Calculated properties

r2SCAN meta-GGA predicts that SrZnSbH (P4/nmm) has a unit-cell volume (8 atoms) of 171.8 Å³.
r2SCAN meta-GGA gives LaIrGa3 (Fmm2) a unit-cell volume of 398.1 Å³ and a number of formula units Z of 4.
PET-OMat-S (machine-learned potential) predicts that Cd2ScPd3 (P4/mmm) has a unit-cell volume of 106.7 Å³ and a number of atoms in the cell of 6.
r2SCAN meta-GGA predicts that Y2MgIr3Si4 (P-4m2) has a unit-cell volume (10 atoms) of 172.1 Å³ and a volume per atom of 17.21 Å³.